DFT results

| Formula | Symmetry | Theory | Remark | Magnetic moment per formula unit [μB] |
|---|---|---|---|---|
| CsCl-type ScAu | - | r²SCAN | - | 0.00 |
| Ta3Co3Cu4 | P3m1, no. 156 | r²SCAN | another spin order may be lower | 5.37 |
| CrGeS2 | R-3m, no. 166 | r²SCAN | not the ground state | 2.89 |
| Rb4NiV2O6 | C2/m, no. 12 | PBE+U | another spin order may be lower | 4.00 |
| HgAlSbTe | Pmm2, no. 25 | r2SCANh | - | 0.00 |
| NiCo4Pd | P3m1, no. 156 | LDA | another spin order may be lower | 7.46 |
| EuRh2Si | P6_3/mmc, no. 194 | PBE+U | another spin order may be lower | 6.98 |
| CaSc2O4 | Cmcm, no. 63 | HSEsol | - | 0.00 |
| NiMn2F6 | P-31m, no. 162 | r2SCAN+U | - | 8.00 |
| Nb6V2O7 | Fm-3m | r²SCAN | - | 1.16 |
| V2NiO3F3 | Pc, no. 7 | PBE+U | another spin order may be lower | 5.00 |
| LaMgI5 | Cmcm, no. 63 | r2SCAN+rVV10 | - | 0.00 |